According to the RPA on parting layers (on PBEsol's orbitals, with r²SCAN+rVV10's spacing and relaxation), Al2H8Mg in P-3m1 has a RPA interlayer binding energy of 16.0 meV/Å².